DFT results

We ran r²SCAN on Nb3WO8 [#65] and found that its volume of the conventional unit cell (Z = 2) is 279.5 Å³. We ran r²SCAN on K2PtTe2 [#71] and found that its volume of the conventional unit cell (10 atoms) is 326.8 Å³ and its volume per atom is 32.68 Å³. When Cu2HgCl4 [#121] is calculated with r2SCAN+rVV10, the volume of the conventional unit cell (14 atoms) is 320.6 Å³. We ran HSE on BaSr3Ni4Si4 [#107] and found that its volume of the conventional unit cell is 587.6 Å³, its number of atoms in the cell is 24 and its volume per atom is 24.48 Å³. We ran PBE+D3(BJ) on AlBN2 [#187] and found that its volume of the conventional unit cell is 48.85 Å³, its number of atoms in the cell is 4 and its volume per atom is 12.21 Å³. When Na3Tm2InSe6 [C2/m] is calculated with r2SCAN+rVV10, the volume of the conventional unit cell is 580.3 Å³ and the number of atoms in the cell is 24. When Ga7InP8 [#156] is calculated with RPBE, the volume of the conventional unit cell is 359.1 Å³, the number of formula units Z is 1 and the volume per atom is 22.45 Å³. When TaCo3Ru4 [#187] is calculated with r²SCAN, the volume of the conventional unit cell (8 atoms) is 105.0 Å³ and the volume per atom is 13.13 Å³. We ran GGA-PBEsol on Zr4GeSn3 [#215] and found that its volume of the conventional unit cell is 259.1 Å³ and its number of formula units Z is 1. We ran GGA-PBEsol on CoPtAl [F-43m] and found that its volume of the conventional unit cell is 189.8 Å³ and its number of atoms in the cell is 12. We ran GGA-PBE on InGaN2 [P-4m2] and found that its volume of the conventional unit cell is 55.25 Å³ and its number of formula units Z is 1. We ran HSE on TiAl3 [#2] and found that its volume of the conventional unit cell (4 atoms) is 62.66 Å³. When orthorhombic BaI2 [#62] is calculated with DFT-LDA, the volume of the conventional unit cell (Z = 4) is 462.6 Å³. When LiPd2Zn [#225] is calculated with GGA-PBE, the volume of the conventional unit cell is 221.9 Å³ and the number of atoms in the cell is 16. When In2PAs [P-4m2] is calculated with r²SCAN, the volume of the conventional unit cell is 107.9 Å³ and the number of formula units Z is 1. When SnGeSi4 [#119] is calculated with HSE, the volume of the conventional unit cell is 272.2 Å³ and the number of formula units Z is 2. We ran r²SCAN on VSi2O2N3 [#63] and found that its volume of the conventional unit cell (Z = 4) is 295.7 Å³. We ran HSE on Sc4C3 [I-43d] and found that its volume of the conventional unit cell is 372.7 Å³, its number of formula units Z is 4 and its volume per atom is 13.31 Å³. We ran GGA-PBEsol on Pt3Pd3Ag3InGa2 [Cmm2] and found that its volume of the conventional unit cell is 371.0 Å³ and its number of atoms in the cell is 24. We ran GGA-PBEsol on W3Ti [#225] and found that its volume of the conventional unit cell is 248.2 Å³ and its number of atoms in the cell is 16. When Pd3Au5 [#139] is calculated with EAM (force field), the volume of the conventional unit cell is 257.8 Å³ and the number of atoms in the cell is 16. When bcc Mo is calculated with MEAM (force field), the volume of the conventional unit cell (2 atoms) is 31.15 Å³ and the volume per atom is 15.58 Å³. We ran GGA-PBEsol on Ir2Se3 [#60] and found that its volume of the conventional unit cell is 361.8 Å³, its number of formula units Z is 4 and its volume per atom is 18.09 Å³. We ran r²SCAN on Fe8CoNi3 [#12] and found that its volume of the conventional unit cell (24 atoms) is 277.4 Å³.